We ran r2SCAN+rVV10 shifted to the HSE06 gap on P2S7 in P-1 and found that its index of refraction at 589 nm for light polarized 22° from the c-axis is 2.37, its n (λ = 589 nm, E at 20° to a) is 2.40 and its refractive index for 589 nm light polarised at an angle of 21° to the b-axis is 2.78.
We ran r2SCAN+U shifted to the HSE06 gap on Ac2CoSnO6 in C2/m and found that its refractive index n at 589 nm for polarisation normal to (100) is 2.08, its n (E ∥ b, λ = 589 nm) is 2.08 and its refractive index at 589 nm for light polarized along c is 2.12.